Compound & Space group & Functional & Remark & Result \\
\hline
AgAuS & Cmcm & MS2 & doubtful: it relaxed to a cell whose proportions differ from the given one's by over 8% & volume of the conventional unit cell (12 atoms) 245.7 Å³; volume per atom 20.48 Å³ \\
TiZr$_2$S$_2$Se$_4$ & C2/m & LDA & - & volume of the conventional unit cell (Z = 2) 389.2 Å³ \\
SrNi$_3$Tl$_3$ & Pmmn & PBE & - & volume of the conventional unit cell 291.9 Å³; number of atoms in the cell 14 \\
GaAlNSb & Cc & LDA & - & volume of the conventional unit cell (Z = 4) 278.4 Å³; volume per atom 17.40 Å³ \\
ordered Y$_4$Sn$_{2.5}$Ge$_{0.5}$ & I$\bar{4}$ & r²SCAN & - & volume of the conventional unit cell 785.7 Å³; number of atoms in the cell 28 \\
PtSe & P4$_2$/m & PET-MAD-S 1.6 (machine-learned potential) & - & volume of the conventional unit cell 318.0 Å³; number of formula units Z 8; volume per atom 19.88 Å³ \\
SrSb$_2$O$_2$S$_2$ & C2/m & r2SCAN+rVV10 & - & volume of the conventional unit cell (14 atoms) 305.2 Å³ \\
Y$_5$BS$_4$ & I4/m & r2SCAN+rVV10 & - & volume of the conventional unit cell 415.4 Å³; number of atoms in the cell 20 \\
LiLaS2 & R-3m & r2SCAN+rVV10 & - & volume of the conventional unit cell (hexagonal axes) 274.2 Å³; number of atoms in the cell 12 \\
SrAgCu & P$\bar{6}$m2 & PET-OMAD-S (machine-learned potential) & - & volume of the conventional unit cell 70.43 Å³; number of atoms in the cell 3 \\
Zr$_4$AuGa & P4/mcc & r²SCAN & - & volume of the conventional unit cell 249.3 Å³; number of formula units Z 2 \\
Ga$_3$AlPBi$_3$ & Cm & AM05 & - & volume of the conventional unit cell 466.3 Å³; number of atoms in the cell 16; volume per atom 29.15 Å³ \\